We ran r2SCAN on Ti5In intermetallic (P-62m, no. 189) and found that its unit-cell volume is 107.1 Å³ and its number of atoms in the cell is 6. We ran r2SCAN+rVV10 on Sc3SbTe3 (P-3, no. 147) and found that its unit-cell volume (Z = 6) is 1194 Å³. When Ca8La8Co7InNb8O48 (P1) is calculated with r2SCAN+U, the unit-cell volume (80 atoms) is 1002 Å³. When AgInAt4 (I-4) is calculated with PBEsol, the unit-cell volume is 508.7 Å³ and the number of atoms in the cell is 12. We ran vdW-DF-cx on fcc indium and found that its unit-cell volume (4 atoms) is 103.9 Å³. We ran PET-OMat-S (machine-learned potential) on KSrSb (P4/nmm) and found that its unit-cell volume is 267.4 Å³, its number of atoms in the cell is 6 and its volume per atom is 44.56 Å³. We ran SG4 on TaAu intermetallic (Cmme, no. 67) and found that its unit-cell volume is 137.6 Å³ and its number of atoms in the cell is 8. We ran HSE06 on bismuth dioxide (C2/c, no. 15) and found that its unit-cell volume is 357.8 Å³ and its number of atoms in the cell is 24. We ran PET-OMAD-S (machine-learned potential) on Ga3AlSb3As (Cm) and found that its unit-cell volume is 434.4 Å³ and its number of formula units Z is 2. When the rubidium vanadium nitride RbVN2 (Fd-3m, no. 227) is calculated with N12-SX, the unit-cell volume is 552.8 Å³ and the number of atoms in the cell is 32. We ran HSE06 on Li2CdSiO4 (Pmn21) and found that its unit-cell volume is 176.0 Å³ and its number of formula units Z is 2. When ZnCo2O4 (Fd-3m) is calculated with PBE0, the unit-cell volume is 521.9 Å³, the number of formula units Z is 8 and the volume per atom is 9.320 Å³.